Ti2NbVO8 (Pmmm) was studied in LDA, where its unit cell volume equals 124.2 Å³, its number of formula units Z equals 1 and its volume per atom equals 10.35 Å³. Within MACE-MPA-0 (machine-learned potential), La8Zn (I4/mmm) is found to have a cell volume V of 607.8 Å³ and a number of atoms in the cell of 18. Within r²SCAN, Ba2PtHg (Fm-3m) is found to have a unit cell volume of 502.1 Å³, a number of atoms in the cell of 16 and a volume per atom of 31.38 Å³. NbAgNi4 (F-43m) was studied in HSE06, where its cell volume equals 297.2 Å³ and its number of formula units Z equals 4. Ni2AuSn (Fm-3m) was studied in MACE-MPA-0 (machine-learned potential), where its cell volume V (16 atoms) equals 236.4 Å³. Within HSE06+D3(BJ), IBrCl2 (Cm) is found to have a conventional cell volume of 275.7 Å³ and a number of atoms in the cell of 8. Within revPBE+D3, orthorhombic HoCoO3 is found to have a volume of the unit cell (Z = 4) of 204.2 Å³. Within r2SCAN+rVV10, C7H10ClN3O3S (P-1) is found to have a cell volume of 516.5 Å³ and a number of atoms in the cell of 50.